First-principles data

| formula | space group | system | method | remark | result | expt. |
|---|---|---|---|---|---|---|
| monoclinic La6RhPt5 intermetallic | C2/m | - | r2SCAN | - | unscreened plasma energy of free electrons 4.63 eV; least unscreened plasma energy over polarisations 4.53 eV; lowest plasmon 0.98 eV; width of clear window above plasmon 0.00 eV; plasmonic quality −ε1/ε2 at 633 nm 0.55; sunlight absorbed by an opaque piece 46 % | - |
| TiPt6Zn5 | C2/m | - | r2SCAN | - | nearest neighbours (Pt–Zn) 2.65 Å; nearest neighbours (Ti–Pt) 2.66 Å | - |
| rhombohedral C12H9O3PSe | R3c | - | HSE06 | - | calculated least direct gap 4.19 eV; calculated band gap with spin-orbit coupling 4.09 eV | - |
| rhombohedral magnesium nickel gallium oxide MgNiGa4O8 | R3m | - | r2SCAN+U | - | electron density of states mass 0.28 m_e; effective density of conduction states at 300 K 3.7e+18 per cm³; distance to the next conduction band of its spin 2.25 eV; hole mass 8.8 m_e; hole density of states mass 21 m_e; effective density of valence states at 300 K 2.4e+21 per cm³ | - |
| tetragonal Fe9Ni2Pt5 intermetallic | P4/mmm | double counting: fixed, kelvin: 600 | r2SCAN+DMFT at 600 K with a fixed double counting | - | magnetic ions' share of the states at the poorer edge of the gap by DMFT, taken as 0 if there is no gap or a wide band sets it 0.00 % | - |
| monoclinic Pd3Pt3Ag2 intermetallic | C2/m | - | r2SCAN | - | interband ε2 (3 eV) 11; interband ε2 (5 eV) 4.8 | - |
| Ru3Al2Si | Cmmm | - | MACE-MPA-0 (machine-learned potential) | - | shear modulus (Hill average) 130.6 GPa; Young's modulus (Hill average) 327.1 GPa; Poisson's ratio (Hill average) 0.253; longitudinal speed of sound in a polycrystal 7.000 km/s; transverse speed of sound in a polycrystal 4.027 km/s; elastic Debye temperature 562.7 K | - |
| tetragonal barium zirconium nitride BaZrN2 | P4/nmm | - | r2SCAN | - | rms displacement along one axis at 0 K (Ba) 0.039 Å; rms displacement along one axis at 0 K (Zr) 0.032 Å; rms displacement along one axis at 0 K (N) 0.062 Å | - |
| orthorhombic La2OSeCl2 | Pmc21 | - | r2SCAN | - | electron density of states mass 2.6 m_e; effective density of conduction states at 300 K 1e+20 per cm³; distance to the next conduction band 0.70 eV; hole mass 0.81 m_e; hole density of states mass 2.1 m_e; effective density of valence states at 300 K 7.5e+19 per cm³ | - |
| tetragonal titanium gallium arsenide Ti4GaAs | P4/mcc | - | r2SCAN | - | reflectance (450 nm) 49 %; reflectance (550 nm) 53 %; reflectance (633 nm) 56 %; reflectance (650 nm) 56 % | - |
| tetragonal magnesium cadmium telluride MgCd4Te5 | I-4m2 | - | r2SCAN and r2SCAN+rVV10 | - | electronic permittivity 6.86; ionic permittivity 2.82; refractive index 2.62; birefringence 0.018; reflectance below the gap 0.200; electronic polarisability 54.3 Å³ per formula unit | - |
| orthorhombic copper gallium sulfide CuGaS2 | Pmn21 | mobile electrons | HSE06 with spin–orbit coupling | - | Seebeck coefficient at 600 K (doping 1e+18 per cm³) -369 μV/K; Seebeck coefficient at 600 K (doping 1e+19 per cm³) -185 μV/K; Seebeck coefficient at 600 K (doping 1e+20 per cm³) -67 μV/K | - |
| orthorhombic Y2TiO5 | Pnma | O self-interstitial | HSE06 | - | transition level above valence band (+1/0) 0.01 eV; transition level below conduction band (+1/0) 5.17 eV; transition level above valence band (0/-2) 2.63 eV; transition level below conduction band (0/-2) 2.55 eV | - |
| trigonal niobium carbide Nb2C | P-3m1 | - | PBEsol+DMFT | - | largest lasting moment of a d shell in the paramagnet 0.066 μB; largest instantaneous moment of a d shell 1.683 μB; mass enhancement of the quasiparticles 1.077 | - |
| cubic beryllium antimonide Be3Sb2 | Ia-3 | NM calculation | HSE06+D3 | - | calculated least direct gap 0.20 eV; density 5.05 g/cm³ | - |
| monoclinic strontium neptunium oxide SrNp4O12 | C2/m | - | r2SCAN+U | - | field gradient Vzz (Sr) 5.43 ×10²¹ V/m²; field gradient's asymmetry (Sr) 0.50; quadrupole coupling size (Sr) 40.1 MHz; highest NQR line (Sr) 6.54 MHz | - |
| fibrous red P | - | (-2 2 1)-oriented surface, terminated by P (out of 6 P) over 3 P (out of 7 P), 4 P, 4 P (out of 7 P), 5 P (out of 6 P) and 8 P | r2SCAN+rVV10 | - | tensile surface stress averaged over directions 0.0 N/m | - |
| HfZr2Ni4Bi4 | I-42m | - | r2SCAN | - | strongest infrared line 216 cm-1; strongest infrared line's intensity 1531 km/mol; total infrared intensity 2479 km/mol; highest polar longitudinal frequency 236 cm-1 | - |
| Fm-3m Ar(100) on R-3 CaPtF6(10-11) | - | - | r2SCAN+rVV10 with HSE06 band edges | - | valence offset (film less substrate) -2.53 eV; conduction offset (film less substrate) 3.24 eV | - |
| ReO3-type AlF3 | - | F vacancy | r2SCAN with HSE06 band edges | The perfect crystal gains by a distortion that a defect or a carrier set off in another calculation, so it is probably unstable at 0 K, and these numbers are for the undistorted form | transition level above valence band (+1/0) 6.98 eV; transition level below conduction band (+1/0) 3.13 eV; transition level above valence band (0/-1) 7.70 eV; transition level below conduction band (0/-1) 2.41 eV | - |
| rock-salt InP | - | - | r2SCAN | metallic, and in good metals electrons carry most of the heat | electronic thermal conductivity by Wiedemann Franz at 300 K 15 W/(m K); bulk over shear modulus 2.02; longitudinal sound speed 4.92 km/s; transverse sound speed 2.69 km/s; mean sound speed 3.00 km/s; Debye temperature 325 K; minimum lattice thermal conductivity 0.76 W/(m K) | InP (F-43m): longitudinal speed of sound 5.13 km/s, transverse speed of sound 3.08 km/s, Debye temperature 321 K |
| triclinic zinc copper aluminum telluride ZnCu2Al2Te6 | P1 | - | PET-OMat-S (machine-learned potential) | - | volume 29.3 Å³ per atom | - |
| amorphous HfSiO4 | - | Pb on Hf's site | HSE06 | this method failed its lab check; a learned potential made the glass | standard deviation over sites of the transition level above valence band (0/-1) 0.35 eV; standard deviation over sites of the transition level above valence band (-1/-2) 0.28 eV; standard deviation over sites of the transition level above valence band (0/-2) 0.28 eV | - |
| K3Mg2MnF9 | P-3m1 | - | r2SCAN+U | - | effective density of valence states at 300 K 2.3e+21 per cm³; distance to the next valence band of its spin 0.00 eV; distance to the valence top of the other spin 2.88 eV | - |